{"compound": "Ca2NiGe3", "space_group": "Fmmm, orthorhombic", "method": "r²SCAN", "interband ε2 (3 eV)": 12, "interband ε2 (5 eV)": 8.4}
{"compound": "Ba2Pd3PtAs4", "space_group": "P-4m2", "method": "r²SCAN", "interband ε2 (3 eV)": 7.6, "interband ε2 (5 eV)": 7.3}
{"compound": "MgPtGa5", "space_group": "P4/mmm, tetragonal", "method": "r²SCAN", "interband ε2 (0.5 eV)": 64, "interband ε2 (0.75 eV)": 63, "interband ε2 (1 eV)": 65, "interband ε2 (1.25 eV)": 56, "interband ε2 (1.5 eV)": 49, "interband ε2 (2 eV)": 24}
{"compound": "La2IrTe", "space_group": "R-3m", "method": "r²SCAN+rVV10", "interband ε2 (3 eV)": 18, "interband ε2 (5 eV)": 9.4}
{"compound": "Sr2Pd4ZnIn3", "space_group": "P-4m2, tetragonal", "method": "r²SCAN", "interband ε2 (3 eV)": 5.8, "interband ε2 (5 eV)": 4.2}
{"compound": "AgCuPSe4", "space_group": "I-4, tetragonal", "method": "r²SCAN+rVV10", "interband ε2 (0.5 eV)": 9.9, "interband ε2 (0.75 eV)": 4.1, "interband ε2 (1 eV)": 4.9, "interband ε2 (1.25 eV)": 2.7, "interband ε2 (1.5 eV)": 1.9, "interband ε2 (2 eV)": 1.2}
{"compound": "Y3Zr2Sb3", "space_group": "P6_3/mcm, hexagonal", "method": "r²SCAN+rVV10", "interband ε2 (3 eV)": 10, "interband ε2 (5 eV)": 11}
{"compound": "MnNiRuZn", "space_group": "P4mm, tetragonal", "method": "r²SCAN", "interband ε2 (0.5 eV)": 54, "interband ε2 (0.75 eV)": 41, "interband ε2 (1 eV)": 35, "interband ε2 (1.25 eV)": 28, "interband ε2 (1.5 eV)": 33, "interband ε2 (2 eV)": 30}
{"compound": "B2 MgAg", "space_group": "Pm-3m", "method": "r²SCAN", "interband ε2 (0.5 eV)": 12, "interband ε2 (0.75 eV)": 19, "interband ε2 (1 eV)": 6.7, "interband ε2 (1.25 eV)": 6.5, "interband ε2 (1.5 eV)": 8.3, "interband ε2 (2 eV)": 19}
{"compound": "BaMgIn2", "space_group": "R-3m, rhombohedral", "method": "r²SCAN", "interband ε2 (3 eV)": 10, "interband ε2 (5 eV)": 3.6}
{"compound": "BaNi3Sn2", "space_group": "P6_3/mmc, hexagonal", "method": "r²SCAN", "interband ε2 (3 eV)": 8.5, "interband ε2 (5 eV)": 7.4}
{"compound": "AgTa2S4", "space_group": "P-3m1, trigonal", "method": "r²SCAN+rVV10", "interband ε2 (3 eV)": 9.2, "interband ε2 (5 eV)": 8.5}
{"compound": "Sr2Rh4ZnGe3", "space_group": "P-4m2", "method": "r²SCAN", "interband ε2 (0.5 eV)": 70, "interband ε2 (0.75 eV)": 48, "interband ε2 (1 eV)": 34, "interband ε2 (1.25 eV)": 28, "interband ε2 (1.5 eV)": 22, "interband ε2 (2 eV)": 17}
{"compound": "La4SnBiTe2", "space_group": "P2/m, monoclinic", "method": "r²SCAN+rVV10", "interband ε2 (3 eV)": 9.0, "interband ε2 (5 eV)": 8.8}
{"compound": "Ni2RuPd", "space_group": "P4/mmm", "method": "r²SCAN", "interband ε2 (3 eV)": 14, "interband ε2 (5 eV)": 3.9}
{"compound": "Ba2Cu4BiSb3", "space_group": "P-4m2, tetragonal", "method": "r²SCAN", "interband ε2 (0.5 eV)": 35, "interband ε2 (0.75 eV)": 20, "interband ε2 (1 eV)": 11, "interband ε2 (1.25 eV)": 6.1, "interband ε2 (1.5 eV)": 4.8, "interband ε2 (2 eV)": 9.1}
{"compound": "FeRhPtCu", "space_group": "F-43m, cubic", "method": "r²SCAN", "interband ε2 (3 eV)": 17, "interband ε2 (5 eV)": 6.1}
{"compound": "Y3Rh2Ge7", "space_group": "Cmmm, orthorhombic", "method": "r²SCAN", "interband ε2 (3 eV)": 14, "interband ε2 (5 eV)": 9.3}
{"compound": "Co2Ga2Sn", "space_group": "P-3m1, trigonal", "method": "r²SCAN", "interband ε2 (0.5 eV)": 63, "interband ε2 (0.75 eV)": 33, "interband ε2 (1 eV)": 22, "interband ε2 (1.25 eV)": 21, "interband ε2 (1.5 eV)": 16, "interband ε2 (2 eV)": 14}
{"compound": "NbV2Ir", "space_group": "Ama2, orthorhombic", "method": "r²SCAN", "interband ε2 (0.5 eV)": 78, "interband ε2 (0.75 eV)": 87, "interband ε2 (1 eV)": 59, "interband ε2 (1.25 eV)": 45, "interband ε2 (1.5 eV)": 49, "interband ε2 (2 eV)": 39}
{"compound": "Zr2ZnN", "space_group": "R-3m, rhombohedral", "method": "r²SCAN", "interband ε2 (3 eV)": 11, "interband ε2 (5 eV)": 6.9}
{"compound": "Ti4Ru5In", "space_group": "P4/mmm, tetragonal", "method": "r²SCAN", "interband ε2 (0.5 eV)": 21, "interband ε2 (0.75 eV)": 8.9, "interband ε2 (1 eV)": 6.9, "interband ε2 (1.25 eV)": 14, "interband ε2 (1.5 eV)": 26, "interband ε2 (2 eV)": 35}
{"compound": "RhIrGa2", "space_group": "Fm-3m", "method": "r²SCAN", "interband ε2 (3 eV)": 13, "interband ε2 (5 eV)": 5.4}
{"compound": "HfNb5C6", "space_group": "C2/m, monoclinic", "method": "r²SCAN", "interband ε2 (3 eV)": 8.6, "interband ε2 (5 eV)": 13}
{"compound": "Ca2AgGe2", "space_group": "C2/m, monoclinic", "method": "r²SCAN", "interband ε2 (0.5 eV)": 10, "interband ε2 (0.75 eV)": 9.4, "interband ε2 (1 eV)": 7.7, "interband ε2 (1.25 eV)": 9.7, "interband ε2 (1.5 eV)": 12, "interband ε2 (2 eV)": 12}
{"compound": "Nb2PdSn", "space_group": "P2_1/m, monoclinic", "method": "r²SCAN", "interband ε2 (3 eV)": 18, "interband ε2 (5 eV)": 12}
{"compound": "ScRu2Ga", "space_group": "P4/mmm, tetragonal", "method": "r²SCAN", "interband ε2 (3 eV)": 14, "interband ε2 (5 eV)": 13}
{"compound": "Y2Pd4Au3", "space_group": "C2/m, monoclinic", "method": "r²SCAN", "interband ε2 (0.5 eV)": 67, "interband ε2 (0.75 eV)": 39, "interband ε2 (1 eV)": 30, "interband ε2 (1.25 eV)": 23, "interband ε2 (1.5 eV)": 18, "interband ε2 (2 eV)": 15}
{"compound": "LaCo4Ga", "space_group": "P-6m2, hexagonal", "method": "r²SCAN", "interband ε2 (3 eV)": 12, "interband ε2 (5 eV)": 7.5}
{"compound": "Fe2As", "space_group": "P4/nmm, tetragonal", "method": "r²SCAN", "interband ε2 (0.5 eV)": 47, "interband ε2 (0.75 eV)": 38, "interband ε2 (1 eV)": 32, "interband ε2 (1.25 eV)": 30, "interband ε2 (1.5 eV)": 24, "interband ε2 (2 eV)": 17}
{"compound": "AgGe3Te4", "space_group": "Pm, monoclinic", "method": "r²SCAN+rVV10", "interband ε2 (3 eV)": 23, "interband ε2 (5 eV)": 3.3}
{"compound": "Ca2Pd2Ag3", "space_group": "C2/m, monoclinic", "method": "r²SCAN", "interband ε2 (0.5 eV)": 53, "interband ε2 (0.75 eV)": 50, "interband ε2 (1 eV)": 29, "interband ε2 (1.25 eV)": 17, "interband ε2 (1.5 eV)": 13, "interband ε2 (2 eV)": 9.3}